First-principles data

| formula | symmetry | case | method | result |
|---|---|---|---|---|
| akimotoite (magnesium metasilicate) | - | silicon-on-magnesium antisite | r2SCAN with HSE06 band edges | number of unpaired electrons (q = +2) 0.00; number of unpaired electrons (q = +1) 1; number of unpaired electrons (q = 0) 0.00; number of unpaired electrons (q = -1) 1; number of unpaired electrons (q = -2) 0.00 |
| Ba<sub>4</sub>Nb<sub>2</sub>TeO<sub>12</sub> | R3m | tellurium vacancy defect | r2SCAN with HSE06 band edges | number of unpaired electrons (q = -1) 1; number of unpaired electrons (q = -2) 0.00; number of unpaired electrons (q = -4) 0.00; number of unpaired electrons (q = -6) 0.00 |
| 1T-platinum disulfide | - | manganese atom occupying a platinum lattice site | r2SCAN+rVV10 with HSE06 band edges | number of unpaired electrons (q = 0) 3; number of unpaired electrons (q = -1) 4 |
| pyrite-type MgSe<sub>2</sub> | - | bromine atom occupying a selenium lattice site | r2SCAN with HSE06 band edges | number of unpaired electrons (q = +1) 0.00; number of unpaired electrons (q = 0) 1; number of unpaired electrons (q = -1) 0.00 |
| t-zirconia | - | aluminum atom occupying a zirconium lattice site | r2SCAN with HSE06 band edges | number of unpaired electrons (q = +3) 0.00; number of unpaired electrons (q = +2) 1; number of unpaired electrons (q = +1) 0.00; number of unpaired electrons (q = -1) 0.00 |
| weberite calcium pyroantimonate | - | antimony vacancy defect, 4d site at (0.25, 0.25, 0.75) | r2SCAN with HSE06 band edges | number of unpaired electrons (q = -1) 0.00; number of unpaired electrons (q = -2) 1; number of unpaired electrons (q = -4) 1; number of unpaired electrons (q = -5) 0.00 |
| BiIrS | P2<sub>1</sub>3 | bismuth vacancy defect | r2SCAN with HSE06 band edges | number of unpaired electrons (q = +2) 1; number of unpaired electrons (q = +1) 0.00; number of unpaired electrons (q = 0) 1; number of unpaired electrons (q = -1) 2; number of unpaired electrons (q = -2) 1 |
| Ba3ZnNb2O9 | P-3m1 | Nb vacancy | r2SCAN with HSE06 band edges | number of unpaired electrons (q = +1) 0.00; number of unpaired electrons (q = 0) 1; number of unpaired electrons (q = -1) 0.00; number of unpaired electrons (q = -5) 0.00 |